Calculations on HfSi₄C₅ (space group I-4) with GFN1-xTB (tight binding) yield a cell volume of 242.5 Å³, a number of atoms in the cell of 20 and a volume per atom of 12.12 Å³. With r2SCAN+rVV10, we obtain for NbO(SeO₃)F (space group P1) a unit cell volume of 195.0 Å³, a number of formula units Z of 2 and a volume per atom of 13.93 Å³. Calculations on Nd3Al5O12 (space group Ia-3d) with DFT (r2SCAN) yield a volume of the unit cell (160 atoms) of 1843 Å³. Calculations on MgTiAuZn (space group F-43m) with MS-PBEl yield a unit cell volume of 264.9 Å³ and a number of atoms in the cell of 16.